| compound | symmetry | theory | clamped-ion permittivity ε∞ computed with the r2SCAN functional | experimental value |
|---|---|---|---|---|
| magnesium orthogermanate | Fd-3m, No. 227 | DFT (r2SCAN) | 3.17 | - |
| Cu2InBSe4 | I-4 | DFT (r2SCAN) | 9.33 | - |
| ordered Hg0.5Cd0.5Te | Pbam, No. 55 | DFT (r2SCAN) | 9.67 | - |
| CuLiO | I41/acd, No. 142 | DFT (r2SCAN) | 5.27 | - |
| Ta2TlNaO7 | Imma, No. 74 | DFT (r2SCAN) | 5.12 | - |
| Mg2PN3 | Cmc21, No. 36 | DFT (r2SCAN) | 3.97 | - |
| CuGaSi2As4 | I-4 | DFT (r2SCAN) | 13.48 | - |
| Al2BeSe4 | I-42m, No. 121 | DFT (r2SCAN) | 5.55 | - |
| AlCdSbS | Pca21, No. 29 | DFT (r2SCAN) | 7.73 | - |
| calcium metaniobate | P21/c, No. 14 | DFT (r2SCAN) | 4.91 | - |
| half-Heusler SnPtTi | - | DFT (r2SCAN) | 18.11 | - |
| Sr3Ge2Sb4 | P21/c, No. 14 | DFT (r2SCAN) | 11.84 | - |
| Ti3Sn7O20 | Cmmm | DFT (r2SCAN) | 4.77 | - |
| CsNaZnTe2 | C2/c | DFT (r2SCAN) | 4.83 | - |
| magnesium cyanamide | R-3m, No. 166 | DFT (r2SCAN) | 3.21 | - |
| GaBiO3 | Cm, No. 8 | DFT (r2SCAN) | 5.07 | - |
| magnesium selenide | P42/mnm, No. 136 | DFT (r2SCAN) | 4.07 | MgSe (rock-salt, Fm-3m): electronic permittivity 5.95 |
| ordered In0.5Al0.5Sb | P-4m2, No. 115 | DFT (r2SCAN) | 11.98 | - |
| Cs4SeCl2 | I41/amd, No. 141 | DFT (r2SCAN) | 2.80 | - |